Computed values

PbFeO3 [Pm-3m] | HSE12 | conventional cell volume 57.79 Å³ | number of formula units Z 1
beta-antimony telluride | r2SCAN+rVV10 | cell volume V (20 atoms) 635.4 Å³
Bi<sub>2</sub>Th<sub>3</sub>As [P-3m1] | r2SCAN+rVV10 | unit cell volume 187.9 Å³ | number of formula units Z 1
AlGaSc<sub>2</sub>N<sub>4</sub> [R3m] | PBE | volume of the unit cell (hexagonal axes) 248.1 Å³ | number of atoms in the cell 24 | volume per atom 10.34 Å³
Ag2Al3 [P-3m1] | r2SCAN | cell volume 88.13 Å³ | number of formula units Z 1 | volume per atom 17.63 Å³
Y<sub>5</sub>N<sub>4</sub> [C2/c] | r2SCAN | volume of the conventional unit cell (36 atoms) 598.3 Å³
Sr7CaTi8O24 [Pm-3m] | MACE-MPA-0 (machine-learned potential) | conventional cell volume 488.0 Å³ | number of atoms in the cell 40
Cd<sub>3</sub>ZnSe<sub>4</sub> [P-43m] | r2SCAN | conventional cell volume 217.6 Å³ | number of formula units Z 1
Ag<sub>2</sub>CsSbTe<sub>4</sub> [I-42m] | PET-OMAD-S (machine-learned potential) | volume of the unit cell (Z = 2) 570.1 Å³
Pd<sub>6</sub>Er<sub>2</sub>Li [Fm-3m] | r2SCAN | unit cell volume 588.2 Å³ | number of formula units Z 4
Hg<sub>2</sub>CdMgS<sub>4</sub> [Pmm2] | PET-OMAD-S (machine-learned potential) | volume of the conventional unit cell (8 atoms) 195.1 Å³ | volume per atom 24.39 Å³
HfZrCrMo3 [R3m] | PET-OMat-S (machine-learned potential) | unit cell volume (hexagonal axes, 18 atoms) 313.7 Å³
Cs<sub>3</sub>ClBr<sub>2</sub> [P-3m1] | rSCAN | conventional cell volume (6 atoms) 280.7 Å³
Sn<sub>2</sub>RbBr<sub>5</sub> [I4/mcm] | B3LYP | cell volume V 1236 Å³ | number of atoms in the cell 32 | volume per atom 38.64 Å³
Sc<sub>2</sub>Si<sub>2</sub>N<sub>4</sub>Se [Pbca] | r2SCAN+rVV10 | volume of the conventional unit cell (72 atoms) 965.5 Å³
SnZnCaN<sub>2</sub> [R-3m] | r2SCAN | unit cell volume (hexagonal axes) 444.0 Å³ | number of formula units Z 6